First-principles data

r2SCAN meta-GGA run on Mn5Sb (Cmmm) finished: electric field gradient Vzz at Sb = 3.93 ×10²¹ V/m², Sb-site field-gradient asymmetry parameter = 0.34, magnitude of the Sb quadrupole coupling constant = 51.6 MHz, highest-frequency Sb NQR line = 15.1 MHz
r2SCAN+rVV10 run on LiAg2IBr6 (P1) finished: electric field gradient Vzz at Li = -0.137 ×10²¹ V/m², Li-site field-gradient asymmetry parameter = 0.33, magnitude of the Li quadrupole coupling constant = 0.133 MHz, highest-frequency Li NQR line = 0.067 MHz, electric field gradient Vzz at I = -147 ×10²¹ V/m², I-site field-gradient asymmetry parameter = 0.12
r2SCAN meta-GGA run on Lu₂PtSi (Amm2) finished: electric field gradient Vzz at Si = 0.84 ×10²¹ V/m²
r2SCAN meta-GGA run on Ca₂Pd(PO₄)₂ (C2/m) finished: electric field gradient Vzz at Ca = -3.14 ×10²¹ V/m², Ca-site field-gradient asymmetry parameter = 0.76, magnitude of the Ca quadrupole coupling constant = 3.10 MHz, highest-frequency Ca NQR line = 0.624 MHz, electric field gradient Vzz at P = -2.87 ×10²¹ V/m², P-site field-gradient asymmetry parameter = 0.75
r2SCAN meta-GGA run on NiSiTe (Pca2₁) finished: electric field gradient Vzz at Ni = -2.35 ×10²¹ V/m², Ni-site field-gradient asymmetry parameter = 0.75, magnitude of the Ni quadrupole coupling constant = 9.21 MHz, highest-frequency Ni NQR line = 5.02 MHz, electric field gradient Vzz at Si = 4.11 ×10²¹ V/m², Si-site field-gradient asymmetry parameter = 0.24
r2SCAN meta-GGA run on Ca₃Cu₆Si₂ (Im3̄m) finished: electric field gradient Vzz at Ca = 2.70 ×10²¹ V/m², Ca-site field-gradient asymmetry parameter = 0.00, magnitude of the Ca quadrupole coupling constant = 2.67 MHz, highest-frequency Ca NQR line = 0.572 MHz, electric field gradient Vzz at Cu = 4.63 ×10²¹ V/m², Cu-site field-gradient asymmetry parameter = 0.15
r2SCAN meta-GGA run on Y2In3 (Cmce) finished: electric field gradient Vzz at Y = 1.98 ×10²¹ V/m², Y-site field-gradient asymmetry parameter = 0.28
r2SCAN meta-GGA run on LaPd₂Au (Pmma) finished: electric field gradient Vzz at La = 1.94 ×10²¹ V/m², magnitude of the La quadrupole coupling constant = 9.69 MHz, highest-frequency La NQR line = 1.98 MHz
r2SCAN meta-GGA run on Eu₂Os₂Si₂B (C2/m) finished: electric field gradient Vzz at Eu = -5.29 ×10²¹ V/m², Eu-site field-gradient asymmetry parameter = 0.19, magnitude of the Eu quadrupole coupling constant = 116 MHz, highest-frequency Eu NQR line = 34.4 MHz, electric field gradient Vzz at Si = 4.47 ×10²¹ V/m², Si-site field-gradient asymmetry parameter = 0.74
r2SCAN meta-GGA run on ThPtAs (P3m1) finished: electric field gradient Vzz at Th = 10.8 ×10²¹ V/m², Th-site field-gradient asymmetry parameter = 0.00, magnitude of the Th quadrupole coupling constant = 813 MHz, highest-frequency Th NQR line = 244 MHz, electric field gradient Vzz at As = -10.1 ×10²¹ V/m², As-site field-gradient asymmetry parameter = 0.00
r2SCAN meta-GGA run on BaSr₄Co₂N₄ (P4/ncc) finished: electric field gradient Vzz at Ba = 25.6 ×10²¹ V/m², Ba-site field-gradient asymmetry parameter = 0.00, magnitude of the Ba quadrupole coupling constant = 146 MHz, highest-frequency Ba NQR line = 73.2 MHz, electric field gradient Vzz at Sr = -7.18 ×10²¹ V/m², Sr-site field-gradient asymmetry parameter = 0.53
r2SCAN meta-GGA run on Ce2AgP2N (C2/m) finished: electric field gradient Vzz at Ag = 19.5 ×10²¹ V/m², Ag-site field-gradient asymmetry parameter = 0.31, electric field gradient Vzz at N = 0.47 ×10²¹ V/m², N-site field-gradient asymmetry parameter = 0.23, magnitude of the N quadrupole coupling constant = 0.234 MHz, highest-frequency N NQR line = 0.189 MHz
r2SCAN meta-GGA run on TaW₅ (C2/m) finished: electric field gradient Vzz at Ta = -4.22 ×10²¹ V/m², Ta-site field-gradient asymmetry parameter = 0.57, magnitude of the Ta quadrupole coupling constant = 323 MHz, highest-frequency Ta NQR line = 66.9 MHz
r2SCAN+U run on BiCoIrO₆ (P4₂nm) finished: electric field gradient Vzz at Bi = 20.6 ×10²¹ V/m², Bi-site field-gradient asymmetry parameter = 0.30, magnitude of the Bi quadrupole coupling constant = 210 MHz, highest-frequency Bi NQR line = 34.8 MHz, electric field gradient Vzz at Co = -11.0 ×10²¹ V/m², Co-site field-gradient asymmetry parameter = 0.06
r2SCAN meta-GGA run on BaSrCa₂Pd (P4/mmm) finished: electric field gradient Vzz at Pd = 3.44 ×10²¹ V/m², Pd-site field-gradient asymmetry parameter = 0.00, magnitude of the Pd quadrupole coupling constant = 55.0 MHz, highest-frequency Pd NQR line = 16.5 MHz
r2SCAN meta-GGA run on Ag2F5 (C2/c) finished: electric field gradient Vzz at Ag = -14.7 ×10²¹ V/m², Ag-site field-gradient asymmetry parameter = 0.67
r2SCAN+rVV10 run on La₂FeSi (R3m) finished: electric field gradient Vzz at Fe = 2.84 ×10²¹ V/m², Fe-site field-gradient asymmetry parameter = 0.00, electric field gradient Vzz at Si = 1.96 ×10²¹ V/m², Si-site field-gradient asymmetry parameter = 0.00
r2SCAN+rVV10 run on Rb₂TeBr₄F₂ (C2/m) finished: electric field gradient Vzz at Br = 35.2 ×10²¹ V/m², Br-site field-gradient asymmetry parameter = 0.14, magnitude of the Br quadrupole coupling constant = 263 MHz, highest-frequency Br NQR line = 132 MHz, electric field gradient Vzz at F = 10.8 ×10²¹ V/m², F-site field-gradient asymmetry parameter = 0.10
r2SCAN+rVV10 run on RbKGeBr₄ (I4mm) finished: electric field gradient Vzz at Rb = -1.18 ×10²¹ V/m², Rb-site field-gradient asymmetry parameter = 0.00, magnitude of the Rb quadrupole coupling constant = 3.80 MHz, highest-frequency Rb NQR line = 1.90 MHz, electric field gradient Vzz at K = -0.87 ×10²¹ V/m², K-site field-gradient asymmetry parameter = 0.00
r2SCAN+U+rVV10 run on Li₃MnBr₆ (P2₁/c) finished: electric field gradient Vzz at Mn = -0.50 ×10²¹ V/m², Mn-site field-gradient asymmetry parameter = 0.70, magnitude of the Mn quadrupole coupling constant = 4.00 MHz, highest-frequency Mn NQR line = 1.11 MHz
r2SCAN meta-GGA run on Ca₄Mg₃Zn₂ (C2/m) finished: electric field gradient Vzz at Zn = 1.57 ×10²¹ V/m², Zn-site field-gradient asymmetry parameter = 0.25, magnitude of the Zn quadrupole coupling constant = 4.64 MHz, highest-frequency Zn NQR line = 1.38 MHz
r2SCAN meta-GGA run on YPdAuSi₂ (I4̄m2) finished: electric field gradient Vzz at Si = 0.59 ×10²¹ V/m²
r2SCAN meta-GGA run on HfCu₃Si₂ (C2/m) finished: electric field gradient Vzz at Hf = 7.72 ×10²¹ V/m², Hf-site field-gradient asymmetry parameter = 0.34, magnitude of the Hf quadrupole coupling constant = 629 MHz, highest-frequency Hf NQR line = 133 MHz
r2SCAN meta-GGA run on Ni2Cu3Ga (Cmcm) finished: electric field gradient Vzz at Ga = 3.02 ×10²¹ V/m², Ga-site field-gradient asymmetry parameter = 0.65, magnitude of the Ga quadrupole coupling constant = 12.5 MHz, highest-frequency Ga NQR line = 6.67 MHz